DFT results

- double perovskite Sr$_{2}$AlNbO$_{6}$: r2SCAN with independent particles and HSE06's gap, where absorption reaches 1 per μm threshold energy hν for an absorption coefficient of 1 per micron 4.75 eV
- KCo$_{2}$Se$_{2}$ (space group I4/mmm, no. 139): r2SCAN+rVV10 volumetric mass density 5.14 g/cm^3, energy above the convex hull of competing phases 18 meV/atom, cohesion energy 3.86 eV per atom, N(E$_{F}$) 0.43 per eV per atom
- Si: the Si(001) surface with 4 N and 2 H added, structure 7a9f55: PBEsol energy relative to the starting structure -5.91 eV
- YScAlN$_{3}$ (space group P3m1, no. 156): DFT (PBEsol) Voigt–Reuss–Hill shear modulus 122.5 GPa, Young's modulus (Voigt–Reuss–Hill average) 305.8 GPa, C11 372.1 GPa, C12 131.4 GPa, C13 97.66 GPa